r²SCAN+rVV10 predicts that AgIn3As2Se2 (P-4m2) has a net moment per formula unit of 0.00 μB.

r2SCAN meta-GGA predicts that MnZnGe (I4/mmm) (remark: other calculations of this phase find no net moment) has a net moment per formula unit of 2.37 μB.

r2SCAN meta-GGA predicts that KScZr₂O₂N₂ (R3m) has a net moment per formula unit of 0.00 μB.

r²SCAN+U gives AcBiCr₂O₆ (R3) a net moment per formula unit of 0.00 μB.